DFT results

LaCo4Ge6 (space group I-42m) by r2SCAN -> permittivity at 633 nm (ε1) 17, permittivity at 633 nm (ε2) 26
B-type Ho2O3 by r2SCAN -> elastic constant (C44) 43.7 GPa, elastic constant (C55) 82.4 GPa, elastic constant (C66) 104 GPa, elastic constant (C15) 19.5 GPa, elastic constant (C25) 19.2 GPa, elastic constant (C35) -5.7 GPa